Calculated properties

We ran r2SCAN on the Hf-Au compound Hf3Au5 (P4/mmm, tetragonal) and found that its atomic volume is 18.5 Å^3/atom.